{"formula": "HgCd2S3", "sg": "Cmc2_1", "case": "holes", "xc": "HSE06+SOC", "thermopower at 900 K for a doping level of 1e+18 cm⁻³ [μV/K]": 720, "thermopower at 900 K for a doping level of 1e+19 cm⁻³ [μV/K]": 522, "thermopower at 900 K for a doping level of 1e+20 cm⁻³ [μV/K]": 326, "thermopower at 900 K for a doping level of 1e+21 cm⁻³ [μV/K]": 147}
{"formula": "ThRu4P12", "sg": "Im-3", "case": "holes", "xc": "HSE06+SOC", "thermopower at 900 K for a doping level of 1e+18 cm⁻³ [μV/K]": 99, "thermopower at 900 K for a doping level of 1e+19 cm⁻³ [μV/K]": 140, "thermopower at 900 K for a doping level of 1e+20 cm⁻³ [μV/K]": 100}
{"formula": "aluminum monoselenide (AlSe)", "sg": "P6_3/mmc", "case": "conduction-band electrons", "xc": "HSE06+SOC", "thermopower at 900 K for a doping level of 1e+18 cm⁻³ [μV/K]": -664, "thermopower at 900 K for a doping level of 1e+19 cm⁻³ [μV/K]": -466, "thermopower at 900 K for a doping level of 1e+20 cm⁻³ [μV/K]": -272, "thermopower at 900 K for a doping level of 1e+21 cm⁻³ [μV/K]": -106}
{"formula": "lead uranate (PbUO4)", "sg": "Pbcm", "case": "conduction-band electrons", "xc": "r2SCAN+SOC", "remark": "The undoped crystal's own electrons and holes change the coefficient by 10 μV/K or more up to 10¹⁸ per cm³ at 900 K, and the second set's often at heavier doping and lower temperature too. Those values hang on the gap, and on giving electrons and holes the same relaxation time. r2SCAN usually makes a gap too narrow. HSE06 gives these bands a gap of 2.77 eV; The electrons are so heavy that they may hop rather than move in bands, which the calculation assumes", "thermopower at 900 K for a doping level of 1e+18 cm⁻³ [μV/K]": -296, "thermopower at 900 K for a doping level of 1e+19 cm⁻³ [μV/K]": -628, "thermopower at 900 K for a doping level of 1e+20 cm⁻³ [μV/K]": -437, "thermopower at 900 K for a doping level of 1e+21 cm⁻³ [μV/K]": -238}
{"formula": "silver hexafluorogermanate (Ag2GeF6)", "sg": "P2_1/c", "case": "holes", "xc": "r2SCAN+SOC", "remark": "The holes are so heavy that they may hop rather than move in bands, which the calculation assumes", "thermopower at 900 K for a doping level of 1e+18 cm⁻³ [μV/K]": 893, "thermopower at 900 K for a doping level of 1e+19 cm⁻³ [μV/K]": 695, "thermopower at 900 K for a doping level of 1e+20 cm⁻³ [μV/K]": 496, "thermopower at 900 K for a doping level of 1e+21 cm⁻³ [μV/K]": 298}
{"formula": "RbSc(SeO3)2", "sg": "P6_3mc", "case": "conduction-band electrons", "xc": "r2SCAN+SOC", "thermopower at 900 K for a doping level of 1e+18 cm⁻³ [μV/K]": -815, "thermopower at 900 K for a doping level of 1e+19 cm⁻³ [μV/K]": -617, "thermopower at 900 K for a doping level of 1e+20 cm⁻³ [μV/K]": -418, "thermopower at 900 K for a doping level of 1e+21 cm⁻³ [μV/K]": -218}
{"formula": "CdZnSe2", "sg": "Pmn2_1", "case": "conduction-band electrons", "xc": "HSE06+SOC", "thermopower at 900 K for a doping level of 1e+18 cm⁻³ [μV/K]": -377, "thermopower at 900 K for a doping level of 1e+19 cm⁻³ [μV/K]": -191, "thermopower at 900 K for a doping level of 1e+20 cm⁻³ [μV/K]": -64}
{"formula": "Y2AgF7", "sg": "R-3m", "case": "holes", "xc": "r2SCAN+SOC", "remark": "The holes are so heavy that they may hop rather than move in bands, which the calculation assumes", "thermopower at 900 K for a doping level of 1e+18 cm⁻³ [μV/K]": 843, "thermopower at 900 K for a doping level of 1e+19 cm⁻³ [μV/K]": 644, "thermopower at 900 K for a doping level of 1e+20 cm⁻³ [μV/K]": 446, "thermopower at 900 K for a doping level of 1e+21 cm⁻³ [μV/K]": 249}
{"formula": "orthorhombic La2TiO5", "case": "conduction-band electrons", "xc": "HSE06+SOC", "thermopower at 900 K for a doping level of 1e+18 cm⁻³ [μV/K]": -774, "thermopower at 900 K for a doping level of 1e+19 cm⁻³ [μV/K]": -576, "thermopower at 900 K for a doping level of 1e+20 cm⁻³ [μV/K]": -378, "thermopower at 900 K for a doping level of 1e+21 cm⁻³ [μV/K]": -189}
{"formula": "calcium pyroniobate (Ca2Nb2O7)", "sg": "C2/m", "case": "holes", "xc": "r2SCAN+SOC", "thermopower at 900 K for a doping level of 1e+18 cm⁻³ [μV/K]": 885, "thermopower at 900 K for a doping level of 1e+19 cm⁻³ [μV/K]": 686, "thermopower at 900 K for a doping level of 1e+20 cm⁻³ [μV/K]": 488, "thermopower at 900 K for a doping level of 1e+21 cm⁻³ [μV/K]": 291}
{"formula": "silica (SiO2)", "sg": "I-42d", "case": "holes", "xc": "r2SCAN+SOC", "thermopower at 900 K for a doping level of 1e+18 cm⁻³ [μV/K]": 896, "thermopower at 900 K for a doping level of 1e+19 cm⁻³ [μV/K]": 698, "thermopower at 900 K for a doping level of 1e+20 cm⁻³ [μV/K]": 500, "thermopower at 900 K for a doping level of 1e+21 cm⁻³ [μV/K]": 304}
{"formula": "SnTeSe4", "sg": "P2/m", "case": "conduction-band electrons", "xc": "r2SCAN+SOC", "remark": "The undoped crystal's own electrons and holes change the coefficient by 10 μV/K or more up to 10¹⁹ per cm³ at 300 K, up to 10²⁰ at 600 K and up to 10²⁰ at 900 K, and the second set's often at heavier doping and lower temperature too. Those values, of which some even have their sign reversed, hang on the overlap, and on giving electrons and holes the same relaxation time. r2SCAN can close a real gap. HSE06 gives these bands a gap of 0.22 eV", "thermopower at 900 K for a doping level of 1e+18 cm⁻³ [μV/K]": 38, "thermopower at 900 K for a doping level of 1e+19 cm⁻³ [μV/K]": 30, "thermopower at 900 K for a doping level of 1e+20 cm⁻³ [μV/K]": -40}
{"formula": "PrAuSn", "sg": "P6_3mc", "case": "holes", "xc": "r2SCAN+SOC", "remark": "The undoped crystal's own electrons and holes change the coefficient by 10 μV/K or more up to 10²⁰ per cm³ at 300 K, up to 10²⁰ at 600 K and up to 10²⁰ at 900 K, and the second set's often at heavier doping and lower temperature too. Those values, of which some even have their sign reversed, hang on the overlap, and on giving electrons and holes the same relaxation time. r2SCAN can close a real gap. In the DFT code and without spin-orbit coupling, HSE06 gives these bands no gap", "thermopower at 900 K for a doping level of 1e+18 cm⁻³ [μV/K]": -20, "thermopower at 900 K for a doping level of 1e+19 cm⁻³ [μV/K]": -19, "thermopower at 900 K for a doping level of 1e+20 cm⁻³ [μV/K]": -12, "thermopower at 900 K for a doping level of 1e+21 cm⁻³ [μV/K]": 39}
{"formula": "rhodium silicide (RhSi)", "sg": "P2_1/c", "case": "holes", "xc": "r2SCAN+SOC", "remark": "The undoped crystal's own electrons and holes change the coefficient by 10 μV/K or more up to 10²⁰ per cm³ at 300 K, up to 10²¹ at 600 K and up to 10²¹ at 900 K, and the second set's often at heavier doping and lower temperature too. Those values, of which some even have their sign reversed, hang on the overlap, and on giving electrons and holes the same relaxation time. HSE06 gives these bands no gap", "thermopower at 900 K for a doping level of 1e+18 cm⁻³ [μV/K]": -20, "thermopower at 900 K for a doping level of 1e+19 cm⁻³ [μV/K]": -19, "thermopower at 900 K for a doping level of 1e+20 cm⁻³ [μV/K]": -14, "thermopower at 900 K for a doping level of 1e+21 cm⁻³ [μV/K]": 36}
{"formula": "Sr4HfO6", "sg": "R-3c", "case": "conduction-band electrons", "xc": "r2SCAN+SOC", "thermopower at 900 K for a doping level of 1e+18 cm⁻³ [μV/K]": -771, "thermopower at 900 K for a doping level of 1e+19 cm⁻³ [μV/K]": -573, "thermopower at 900 K for a doping level of 1e+20 cm⁻³ [μV/K]": -374, "thermopower at 900 K for a doping level of 1e+21 cm⁻³ [μV/K]": -170}
{"formula": "BaSrCu2Se2F2", "sg": "P4mm", "case": "holes", "xc": "r2SCAN+SOC", "thermopower at 900 K for a doping level of 1e+18 cm⁻³ [μV/K]": 726, "thermopower at 900 K for a doping level of 1e+19 cm⁻³ [μV/K]": 527, "thermopower at 900 K for a doping level of 1e+20 cm⁻³ [μV/K]": 330, "thermopower at 900 K for a doping level of 1e+21 cm⁻³ [μV/K]": 140}
{"formula": "Cu2HgSiSe2S2", "sg": "C2", "case": "holes", "xc": "r2SCAN+SOC", "remark": "The undoped crystal's own electrons and holes change the coefficient by 10 μV/K or more up to 10¹⁸ per cm³ at 600 K and up to 10¹⁹ at 900 K, and the second set's often at heavier doping and lower temperature too. Those values, of which some even have their sign reversed, hang on the gap, and on giving electrons and holes the same relaxation time. r2SCAN usually makes a gap too narrow. HSE06 gives these bands a gap of 1.19 eV", "thermopower at 900 K for a doping level of 1e+18 cm⁻³ [μV/K]": -151, "thermopower at 900 K for a doping level of 1e+19 cm⁻³ [μV/K]": 181, "thermopower at 900 K for a doping level of 1e+20 cm⁻³ [μV/K]": 371, "thermopower at 900 K for a doping level of 1e+21 cm⁻³ [μV/K]": 198}
{"formula": "TaNiP", "sg": "Pnma", "case": "holes", "xc": "r2SCAN+SOC", "remark": "The undoped crystal's own electrons and holes change the coefficient by 10 μV/K or more up to 10²¹ per cm³ at 300 K, up to 10²¹ at 600 K and up to 10²¹ at 900 K, and the second set's often at heavier doping and lower temperature too. Those values hang on the overlap, and on giving electrons and holes the same relaxation time. r2SCAN can close a real gap. HSE06 gives these bands no gap", "thermopower at 900 K for a doping level of 1e+18 cm⁻³ [μV/K]": 5, "thermopower at 900 K for a doping level of 1e+19 cm⁻³ [μV/K]": 5, "thermopower at 900 K for a doping level of 1e+20 cm⁻³ [μV/K]": 9, "thermopower at 900 K for a doping level of 1e+21 cm⁻³ [μV/K]": 41}
{"formula": "Ba2WO5", "sg": "Pnma", "case": "holes", "xc": "r2SCAN+SOC", "remark": "The holes are so heavy that they may hop rather than move in bands, which the calculation assumes", "thermopower at 900 K for a doping level of 1e+18 cm⁻³ [μV/K]": 842, "thermopower at 900 K for a doping level of 1e+19 cm⁻³ [μV/K]": 644, "thermopower at 900 K for a doping level of 1e+20 cm⁻³ [μV/K]": 445, "thermopower at 900 K for a doping level of 1e+21 cm⁻³ [μV/K]": 247}
{"formula": "rutile tin dioxide", "sg": "P4_2/mnm", "case": "holes", "xc": "r2SCAN+SOC", "thermopower at 900 K for a doping level of 1e+18 cm⁻³ [μV/K]": 707, "thermopower at 900 K for a doping level of 1e+19 cm⁻³ [μV/K]": 509, "thermopower at 900 K for a doping level of 1e+20 cm⁻³ [μV/K]": 315, "thermopower at 900 K for a doping level of 1e+21 cm⁻³ [μV/K]": 147}
{"formula": "MgCdTe2", "sg": "R3m", "case": "conduction-band electrons", "xc": "r2SCAN+SOC", "thermopower at 900 K for a doping level of 1e+18 cm⁻³ [μV/K]": -396, "thermopower at 900 K for a doping level of 1e+19 cm⁻³ [μV/K]": -208, "thermopower at 900 K for a doping level of 1e+20 cm⁻³ [μV/K]": -79}
{"formula": "Tl2HgSiSe4", "sg": "I-42m", "case": "electrons", "xc": "HSE06+SOC", "thermopower at 900 K for a doping level of 1e+18 cm⁻³ [μV/K]": -574, "thermopower at 900 K for a doping level of 1e+19 cm⁻³ [μV/K]": -384, "thermopower at 900 K for a doping level of 1e+20 cm⁻³ [μV/K]": -198}
{"formula": "potassium diselenide (K2Se2)", "sg": "P-62m", "case": "conduction-band electrons", "xc": "r2SCAN+SOC", "remark": "The undoped crystal's own electrons and holes change the coefficient by 10 μV/K or more up to 10¹⁸ per cm³ at 900 K, and the second set's often at heavier doping and lower temperature too. Those values hang on the gap, and on giving electrons and holes the same relaxation time. r2SCAN usually makes a gap too narrow. HSE06 gives these bands a gap of 1.54 eV", "thermopower at 900 K for a doping level of 1e+18 cm⁻³ [μV/K]": -588, "thermopower at 900 K for a doping level of 1e+19 cm⁻³ [μV/K]": -497, "thermopower at 900 K for a doping level of 1e+20 cm⁻³ [μV/K]": -306, "thermopower at 900 K for a doping level of 1e+21 cm⁻³ [μV/K]": -129}
{"formula": "Te3SeO8", "sg": "P-1", "case": "holes", "xc": "r2SCAN+SOC", "thermopower at 900 K for a doping level of 1e+18 cm⁻³ [μV/K]": 766, "thermopower at 900 K for a doping level of 1e+19 cm⁻³ [μV/K]": 568, "thermopower at 900 K for a doping level of 1e+20 cm⁻³ [μV/K]": 369, "thermopower at 900 K for a doping level of 1e+21 cm⁻³ [μV/K]": 172}
{"formula": "Cd(C2H6OS)2(SCN)2", "sg": "P-1", "case": "conduction-band electrons", "xc": "HSE06+SOC", "thermopower at 900 K for a doping level of 1e+18 cm⁻³ [μV/K]": -768, "thermopower at 900 K for a doping level of 1e+19 cm⁻³ [μV/K]": -570, "thermopower at 900 K for a doping level of 1e+20 cm⁻³ [μV/K]": -371, "thermopower at 900 K for a doping level of 1e+21 cm⁻³ [μV/K]": -170}
{"formula": "SrPtGe3", "sg": "I4mm", "case": "conduction-band electrons", "xc": "r2SCAN+SOC", "remark": "The undoped crystal's own electrons and holes change the coefficient by 10 μV/K or more up to 10²¹ per cm³ at 300 K, up to 10²¹ at 600 K and up to 10²¹ at 900 K, and the second set's often at heavier doping and lower temperature too. Those values hang on the overlap, and on giving electrons and holes the same relaxation time. HSE06 gives these bands no gap", "thermopower at 900 K for a doping level of 1e+18 cm⁻³ [μV/K]": -10, "thermopower at 900 K for a doping level of 1e+19 cm⁻³ [μV/K]": -11, "thermopower at 900 K for a doping level of 1e+20 cm⁻³ [μV/K]": -11, "thermopower at 900 K for a doping level of 1e+21 cm⁻³ [μV/K]": -12}
{"formula": "Hf2RuPdSb2", "sg": "I-42d", "case": "conduction-band electrons", "xc": "HSE06+SOC", "thermopower at 900 K for a doping level of 1e+18 cm⁻³ [μV/K]": -607, "thermopower at 900 K for a doping level of 1e+19 cm⁻³ [μV/K]": -460, "thermopower at 900 K for a doping level of 1e+20 cm⁻³ [μV/K]": -268, "thermopower at 900 K for a doping level of 1e+21 cm⁻³ [μV/K]": -111}
{"formula": "Sr3Al2P4", "sg": "C2/c", "case": "conduction-band electrons", "xc": "HSE06+SOC", "thermopower at 900 K for a doping level of 1e+18 cm⁻³ [μV/K]": -667, "thermopower at 900 K for a doping level of 1e+19 cm⁻³ [μV/K]": -470, "thermopower at 900 K for a doping level of 1e+20 cm⁻³ [μV/K]": -282, "thermopower at 900 K for a doping level of 1e+21 cm⁻³ [μV/K]": -127}
{"formula": "beta-potassium ditelluride", "case": "holes", "xc": "r2SCAN+SOC", "remark": "The undoped crystal's own electrons and holes change the coefficient by 10 μV/K or more up to 10¹⁹ per cm³ at 900 K, and the second set's often at heavier doping and lower temperature too. Those values hang on the gap, and on giving electrons and holes the same relaxation time. r2SCAN usually makes a gap too narrow. HSE06 gives these bands a gap of 1.19 eV", "thermopower at 900 K for a doping level of 1e+19 cm⁻³ [μV/K]": 395, "thermopower at 900 K for a doping level of 1e+20 cm⁻³ [μV/K]": 222, "thermopower at 900 K for a doping level of 1e+21 cm⁻³ [μV/K]": 85}
{"formula": "CdZnSn2Sb4", "sg": "I-4", "case": "conduction-band electrons", "xc": "r2SCAN+SOC", "remark": "The undoped crystal's own electrons and holes change the coefficient by 10 μV/K or more up to 10¹⁸ per cm³ at 300 K, up to 10¹⁹ at 600 K and up to 10¹⁹ at 900 K, and the second set's often at heavier doping and lower temperature too. Those values hang on the gap, and on giving electrons and holes the same relaxation time. r2SCAN usually makes a gap too narrow", "thermopower at 900 K for a doping level of 1e+18 cm⁻³ [μV/K]": -93, "thermopower at 900 K for a doping level of 1e+19 cm⁻³ [μV/K]": -138, "thermopower at 900 K for a doping level of 1e+20 cm⁻³ [μV/K]": -170}
{"formula": "Ge4SiS6", "sg": "Cc", "case": "holes", "xc": "HSE06+SOC", "thermopower at 900 K for a doping level of 1e+18 cm⁻³ [μV/K]": 715, "thermopower at 900 K for a doping level of 1e+19 cm⁻³ [μV/K]": 516, "thermopower at 900 K for a doping level of 1e+20 cm⁻³ [μV/K]": 319, "thermopower at 900 K for a doping level of 1e+21 cm⁻³ [μV/K]": 133}
{"formula": "scheelite-type hafnium silicate", "sg": "I4_1/a", "case": "conduction-band electrons", "xc": "r2SCAN+SOC", "remark": "The electrons are so heavy that they may hop rather than move in bands, which the calculation assumes", "thermopower at 900 K for a doping level of 1e+18 cm⁻³ [μV/K]": -875, "thermopower at 900 K for a doping level of 1e+19 cm⁻³ [μV/K]": -676, "thermopower at 900 K for a doping level of 1e+20 cm⁻³ [μV/K]": -478, "thermopower at 900 K for a doping level of 1e+21 cm⁻³ [μV/K]": -280}